First-principles data

cubic perovskite caesium magnesium fluoride | r²SCAN | r2SCAN full-QHA average linear CTE at 300 K: 24.9 ppm/K | percentage of the positive CTE contribution offset by negative-Grüneisen modes at 300 K (r2SCAN): 0.00 %